Simulation summary

## ZrSi2O6 in C2/c
DFT-r2SCAN results
computed band gap: 5.57 eV

## A15 Mo$_{3}$Pt
SevenNet-0 (machine-learned potential) results
formation energy: -0.23 eV per atom

## Cu2Sc2SeSTe2 in C2
MACE-MPA-0+D3(BJ) (machine-learned potential) results
lowest optical phonon at the zone centre (negative if imaginary): 60.46 cm⁻¹

## Ag$_{8}$Mg$_{3}$Ga$_{4}$MoF$_{28}$ in Pm
DFT-HSE06 results
computed band gap: 0.99 eV

## KMoO(PO4)Cl in P4/nmm
r2SCAN+U results
gap slope with pressure: 15.5 meV/GPa
computed gap slope with log volume: -0.66 eV
computed least direct gap slope with log volume: -0.68 eV
log moment slope with log volume: 0.08
hydrostatic bulk modulus: 42.4 GPa

## V3Ru2Ga2 in R-3m
DFT-PBEsol results
density of states within about 0.2 eV of the Fermi level: 0.535 states/eV per atom

## MgMoN$_{2}$ (magnesium molybdenum nitride) in P6$_{3}$/mmc, [0001]–[11-20] shear strain: +2.25%
PBE0-1/3 results
computed band gap: 2.34 eV

## Sr$_{2}$La$_{2}$Cr$_{3}$MoO$_{12}$ in C2/m
DFT-r2SCAN results
remark: the magnetic order is undecided
largest atomic moment: 2.30 μB
magnetisation: 0.10 T
lead of parallel spins over the best other order: -70 meV per magnetic atom